Computed values

Calculations on Sc₆InS₄ [Cmcm, No. 63] with DFT (r2SCAN) yield a superconducting energy gap of 0.029 meV, a London penetration length of 110 nm, a superconducting coherence length of 1400 nm, an electronic heat capacity coefficient renormalised by electron-phonon coupling of 18 mJ/(K² mol of formula units), a Fermi-level density of states g(E_F) summed over spin of 0.51 per eV per atom and a plasma energy ħω_p of 2.2 eV.
Calculations on TiTaC₂ [P4/mmm, No. 123] with DFT (r2SCAN) yield a superconducting energy gap of 0.43 meV, a superconducting gap spread of 59 %, a London penetration length of 38 nm, a superconducting coherence length of 250 nm, an electronic heat capacity coefficient renormalised by electron-phonon coupling of 4.0 mJ/(K² mol of formula units) and a Fermi-level density of states g(E_F) summed over spin of 0.28 per eV per atom.
Calculations on NiGe₂ [Fm3̄m, No. 225] with DFT (r2SCAN) yield a superconducting energy gap of 0.036 meV, a London penetration length of 36 nm, a superconducting coherence length of 3600 nm, an electronic heat capacity coefficient renormalised by electron-phonon coupling of 3.4 mJ/(K² mol of formula units), a Fermi-level density of states g(E_F) summed over spin of 0.34 per eV per atom and a plasma energy ħω_p of 6.5 eV.
Calculations on Y₂Cu₂In [P4/mbm, No. 127] with DFT (r2SCAN) yield a superconducting energy gap of 0.22 meV, a superconducting gap spread of 37 %, a London penetration length of 62 nm, a superconducting coherence length of 240 nm, an electronic heat capacity coefficient renormalised by electron-phonon coupling of 16 mJ/(K² mol of formula units) and a Fermi-level density of states g(E_F) summed over spin of 0.85 per eV per atom.